Formula & Symmetry & Method & Hole effective mass in the ab plane [m0] & Effective hole mass along the crystallographic c axis [m0] \\
\hline
CsScMo₂O₈ & No. 164 & DFT-r2SCAN & 3.3 & 7.7 \\